[DFT-PBEsol] Mg2GaAl3O8 in R3m: conventional cell volume (hexagonal axes, 42 atoms) = 404.4 Å³, volume per atom = 9.630 Å³
[mBEEF] Lu-Al compound Lu3Al in Pm-3m: conventional cell volume (4 atoms) = 95.91 Å³
[PBE+D3(BJ)] 2H-TaS2 in P63/mmc: conventional cell volume (Z = 2) = 110.7 Å³
[r2SCAN+rVV10] Cu2HgSnTeSe3 in Cm: conventional cell volume = 409.6 Å³, number of formula units Z = 2, volume per atom = 25.60 Å³
[DFT-PBE] La4C2N5 in C2/m: conventional cell volume (Z = 2) = 326.3 Å³
[DFT-PBEsol] TaGeSi in C2/c: conventional cell volume (12 atoms) = 181.7 Å³, volume per atom = 15.15 Å³
[DFT-PBEsol] YAsTe in Pnma: conventional cell volume (Z = 4) = 289.5 Å³
[DFT (LDA)] Sc4Se3Te3 in Cm: conventional cell volume = 458.7 Å³, number of formula units Z = 2
[DFT-PBE] In4O4SeTe in C2/m: conventional cell volume (20 atoms) = 394.2 Å³, volume per atom = 19.71 Å³
[DFT-PBEsol] Nb-Pd compound Nb8Pd in Fmmm: conventional cell volume = 617.4 Å³, number of atoms in the cell = 36, volume per atom = 17.15 Å³
[PET-OMAD-S (machine-learned potential)] ZrS in P4/nmm: conventional cell volume (4 atoms) = 68.94 Å³
[PET-OMat-S+D3(BJ) (machine-learned potential)] Na2ThBr5Cl in Cm: conventional cell volume (Z = 2) = 577.6 Å³, volume per atom = 32.09 Å³